| Compound | Space group | System | Functional | Remark | ΔE<sub>f</sub> [eV] |
|---|---|---|---|---|---|
| monoclinic AlAu<sub>3</sub>Pd | C2/m | point defect Pd<sub>Au</sub><sup>0</sup> (next to 1 Al, 7 Au and 4 Pd), 30-atom supercell, elemental reference states | HSE06 | doubtful: it includes the strain energy of another functional's geometry | -0.43 |
| orthorhombic hafnium diphosphide | Pnma | point defect V<sub>P</sub><sup>0</sup>, P-rich growth conditions, 4c site at fractional coordinates (0.11, 0.25, 0.46) | r²SCAN | - | 0.96 |
| monoclinic CHf<sub>4</sub>N<sub>4</sub>Nb | Cm | point defect O<sub>i</sub><sup>0</sup>, 30-atom supercell, elemental reference states | optB88-vdW | doubtful: it includes the strain energy of another functional's geometry | -0.63 |
| cubic Al<sub>4</sub>BaSr | F-43m | point defect V<sub>Ba</sub><sup>0</sup>, 24-atom supercell, elemental reference states | HSE06 | doubtful: it includes the strain energy of another functional's geometry | 2.03 |
| monoclinic PtSi<sub>2</sub>Y | P2<sub>1</sub>/m | point defect Pt<sub>Si</sub><sup>0</sup> (3-fold site), 32-atom supercell, elemental reference states | r²SCAN | - | -0.95 |
| orthorhombic CaO<sub>6</sub>PbTi<sub>2</sub> | Amm2 | point defect O<sub>i</sub><sup>0</sup>, 40-atom supercell, elemental reference states | HSE06 | doubtful: it includes the strain energy of another functional's geometry | 1.40 |
| tetragonal Ni<sub>2</sub>RhSb<sub>3</sub>Y<sub>3</sub> | I-4m2 | point defect V<sub>Y</sub><sup>0</sup>, Y-rich | r²SCAN | - | 4.31 |
| cubic Ag<sub>3</sub>Te | Pm-3m | point defect V<sub>Te</sub><sup>0</sup>, 32-site supercell, μ_Ag at the Ag-rich limit | PET-MAD-S 1.6 (machine-learned potential) | - | 1.34 |
| monoclinic Ge<sub>3</sub>SiSn<sub>3</sub> | Cm | point defect H<sub>i</sub><sup>0</sup>, 42-atom supercell, elemental reference states | LDA | doubtful: it includes the strain energy of another functional's geometry | 0.37 |
| tetragonal N<sub>5</sub>Nb<sub>4</sub> | I4/m | point defect V<sub>Nb</sub><sup>0</sup>, Nb-rich | r²SCAN | - | 3.15 |
| monoclinic As<sub>5</sub>Ga<sub>8</sub>P<sub>3</sub> | P2 | point defect P<sub>As</sub><sup>0</sup> (site 2 of 3), 32-atom supercell, elemental reference states | r2SCAN+rVV10 | doubtful: it includes the strain energy of another functional's geometry | -0.12 |
| monoclinic S<sub>4</sub>Se<sub>2</sub>Sn<sub>2</sub>Ta | C2/m | point defect Se<sub>i</sub><sup>0</sup>, 27-atom supercell, elemental reference states | MACE-MPA-0 (machine-learned potential) | doubtful: it includes the strain energy of another functional's geometry | 1.88 |
| cubic BaBiHgNa | F-43m | point defect V<sub>Hg</sub><sup>0</sup>, 32-atom supercell, elemental reference states | optB88-vdW | doubtful: it includes the strain energy of another functional's geometry | 0.73 |
| tetragonal LaPdSb<sub>2</sub> | P4/nmm | point defect V<sub>Sb</sub><sup>0</sup>, 2b site (0.75, 0.25, 0.5), under Sb-rich conditions | r2SCAN+rVV10 | - | 1.40 |
| triclinic Al<sub>4</sub>Ba<sub>3</sub>O<sub>9</sub> | P-1 | point defect V<sub>Ba</sub><sup>0</sup>, 2i site at (0.3, 0.22, 0.46), Ba-rich conditions | r²SCAN | - | 9.38 |
| triclinic Pt<sub>5</sub>S<sub>4</sub>Se<sub>3</sub>Te<sub>3</sub> | P1 | point defect V<sub>Pt</sub><sup>0</sup> (next to 2 S, 2 Se and 2 Te), 30-atom supercell, elemental reference states | rMS-RPBEl | doubtful: it includes the strain energy of another functional's geometry | 1.85 |
| tetragonal ErMn<sub>12</sub> | I-4m2 | point defect V<sub>Er</sub><sup>0</sup>, Er-rich | r²SCAN | - | 4.06 |
| rhombohedral CdGaSSb | R3m | point defect V<sub>S</sub><sup>0</sup>, S-rich | r2SCAN+rVV10 | - | 3.10 |
| ScBi3O6 | P21/c | neutral O vacancy (site 1 of 3), 40-atom cell, from the pure elements | r²SCAN | - | 3.72 |
| La3Mg2Au3Tl | Amm2 | neutral Mg vacancy, Mg-rich | r²SCAN | - | 1.49 |
| CdZn2S3 | Cmc21 | neutral Zn vacancy, Zn-rich | r2SCAN+rVV10 | - | 4.46 |
| tetragonal GaMg<sub>6</sub>Sn | P4/mmm | point defect Ga<sub>Mg</sub><sup>0</sup> (next to 8 Mg and 4 Sn), 32-atom supercell, elemental reference states | vdW-DF3-opt1 | - | 0.11 |
| FeNi7 | I4/mmm | neutral Ni vacancy (next to 12 Ni), 32-atom cell, Ni-rich | r²SCAN | doubtful: it includes the strain energy of another functional's geometry | 1.48 |
| monoclinic dilanthanum trisulfide | C2/m | point defect S<sub>i</sub><sup>0</sup>, 30-site supercell, μ_La at the La-rich limit | PET-OMat-S (machine-learned potential) | - | 3.80 |